DFT results

* penroseite (nickel diselenide): optB88-vdW spin moment of Ni 0.00 μB